Computed values

compound; functional; remark; result; experiment
bismuth (0001)/vanadium monoboride (101) stack; r²SCAN+rVV10; -; "work of separation 1.73 J/m²; work of adhesion (at most twice the metal's surface energy) 0.62 J/m²; contact angle 0 degrees; spacing 1.60 Å"; -
Sb2Te (0001) [P-3m1]/cadmium cyanamide (01-12) [R-3m] interface; r²SCAN+rVV10; this method failed a lab check: work of separation; work of separation 0.34 J/m²; -
lanthanum oxide (0001) [P-3m1]/potassium hexachloropalladate(IV) (111) [Fm-3m] interface; r²SCAN+rVV10; -; "work of separation 0.619 J/m²; shortest distance across 2.57 Å; interface dipole -0.177 eV"; -
P6/mmm LaCu2(10-10) on P63/mcm Hf5Si3(10-11); r²SCAN+rVV10; -; "work of separation 3.81 J/m²; shortest distance across 2.28 Å; contact potential 0.238 eV"; -
La10Si8O3 (10-10) [P6/mmm]/niobium nitride (10-10) [P-6m2] interface; r²SCAN+rVV10; -; "work of separation 2.04 J/m²; shortest distance across 1.79 Å; contact potential -2.56 eV"; -
rubidium manganese fluoride (111) [Pm-3m]/Al5C3N (0001) [P6_3/mmc] interface; r²SCAN+rVV10; -; "work of separation 1.01 J/m²; shortest distance across 1.75 Å; interface dipole 1.41 eV"; -
Au(111) on N-ended Ta2N(11−21) (ε-Fe2N structure); r²SCAN+rVV10; -; "work of separation 1.58 J/m²; work of adhesion (at most twice the metal's surface energy) 1.58 J/m²; spacing 1.91 Å"; -
CuPd(110) on Pb-ended PbTiO3(100) (tetragonal perovskite structure); r²SCAN+rVV10; this method failed a lab check: a work of adhesion's change between two substrates; "work of separation 1.21 J/m²; work of adhesion (at most twice the metal's surface energy) 1.21 J/m²; contact angle 112 degrees"; -
R-3c Ba3W2O9(01-12) on Cc Cu2GeS3(010); r²SCAN+rVV10; -; "work of separation 0.65 J/m²; shortest distance across 1.83 Å; interface dipole -1.74 eV"; -
P-4m2 AlInP2(100) [zincblende (110)] on I-42d ZnGeAs2(110); r²SCAN+rVV10; -; "work of separation 1.91 J/m²; shortest distance across 2.33 Å; interface dipole -0.02 eV"; -
molybdenum ditelluride (0001) [P6_3/mmc]/lead selenide (100) [Fm-3m] interface, fit 2; r²SCAN+rVV10; -; "work of separation 0.403 J/m²; shortest distance across 3.78 Å; interface dipole 0.0321 eV"; -
SrZn2As2 (10-11) [P-3m1]/copper gallium sulfide (103) [I-42d] interface; r²SCAN+rVV10; -; "work of separation 0.684 J/m²; shortest distance across 2.39 Å; interface dipole -1.25 eV"; -
Pm-3m NbRh3(100) on I-4 Cu2ZnSnSe4(100); r²SCAN+rVV10; this method failed a lab check: work of separation; work of separation 2.70 J/m²; -
NbIr3 (110) [Pm-3m]/barium titanate (11-20) [R3m] interface; r²SCAN+rVV10; this method failed a lab check: work of separation; work of separation 2.20 J/m²; -
Y4C5 (110) [Pbam]/tantalum diantimonide (20-1) [C2/m] interface; r²SCAN+rVV10; -; "work of separation 1.67 J/m²; shortest distance across 2.33 Å; contact potential -1.32 eV"; -
YRh2 (111) [Fd-3m]/SrAgP (10-10) [P6_3/mmc] interface; r²SCAN+rVV10; this method failed a lab check: work of separation; work of separation 2.28 J/m²; -
calcium selenide (100) [Fm-3m]/barium calcium tungstate (001) [I4/m] interface; r²SCAN+rVV10; -; "work of separation 1.17 J/m²; shortest distance across 2.26 Å; interface dipole 2.04 eV"; -
nickel (111)/thorium dioxide (110) stack; r²SCAN+rVV10; this method failed a lab check: a work of adhesion's change between two substrates; "work of separation 1.25 J/m²; work of adhesion (at most twice the metal's surface energy) 1.25 J/m²; contact angle 120 degrees"; Ni on ThO2: work of adhesion = 1.1 J/m² (1473 K, solid metal, equilibrium particle profile)
thorium oxysulfide (001) [P4/nmm]/hafnium triselenide (001) [P2_1/m] interface; r²SCAN+rVV10; -; "work of separation 0.29 J/m²; shortest distance across 3.40 Å; interface dipole 0.26 eV"; -
lithium bromide (100) [Fm-3m]/Sm2O2Se (01-11) [P-3m1] interface; r²SCAN+rVV10; -; "work of separation 0.796 J/m²; shortest distance across 1.90 Å; interface dipole 0.497 eV"; -
F-43m ZnTe(110) on F-43m SiGe(110); r²SCAN+rVV10; -; "work of separation 1.14 J/m²; shortest distance across 2.36 Å; interface dipole -0.57 eV"; -
beryllium silicon nitride (010) [Pna2_1]/sodium telluride (110) [Fm-3m] interface; r²SCAN+rVV10; -; "work of separation 0.59 J/m²; shortest distance across 2.39 Å; interface dipole 1.22 eV"; -
magnesium (0001)/yttrium orthosilicate (001) stack; r²SCAN+rVV10; this method failed its lab check; "work of separation 1.09 J/m²; work of adhesion (at most twice the metal's surface energy) 1.09 J/m²; contact angle 50 degrees"; -
Pnnm NiSb2(010) on I4/mcm Fe2B(001); r²SCAN+rVV10; -; "work of separation 2.18 J/m²; shortest distance across 2.02 Å; contact potential -0.49 eV"; -
copper (100) [Fm-3m]/titanium dioxide (112) [I4_1/amd] interface; r²SCAN+rVV10; this method failed a lab check: work of separation; work of separation 0.829 J/m²; -
Ba2ZrS4 (110) [I4/mmm]/RbHoS2 (0001) [R-3m] interface; r²SCAN+rVV10; -; "work of separation 0.24 J/m²; shortest distance across 3.51 Å"; -
tantalum hemicarbide (0001) [P-3m1]/6H silicon carbide (0001)B interface; r²SCAN+rVV10; this method failed a lab check: work of separation; work of separation 5.63 J/m²; -
titanium (0001)/polar orthorhombic hafnia-type hafnium oxide (210) stack; r²SCAN+rVV10; this method failed its lab check; "work of separation 2.61 J/m²; work of adhesion (at most twice the metal's surface energy) 2.61 J/m²; contact angle 85 degrees"; -
CaGeN2 (110) [I-42d]/silicon (110) [Fd-3m] interface, fit 2; r²SCAN+rVV10; -; "work of separation 1.98 J/m²; shortest distance across 1.72 Å; interface dipole -1.60 eV"; -
gallium nitride (100) [F-43m]/cadmium selenide (10-10) [P6_3mc] interface; r²SCAN+rVV10; -; "work of separation 1.71 J/m²; shortest distance across 2.20 Å; interface dipole -1.82 eV"; -
Cu2CdSnTe4 (101) [I-42m]/zinc sulfide (110) [F-43m] interface; r²SCAN+rVV10; -; "work of separation 0.427 J/m²; shortest distance across 2.53 Å; interface dipole -0.579 eV"; -
barium sulfide (100) [Fm-3m]/lead telluride (100) [Fm-3m] interface; r²SCAN+rVV10; -; "work of separation 0.70 J/m²; shortest distance across 3.14 Å; interface dipole -1.56 eV"; -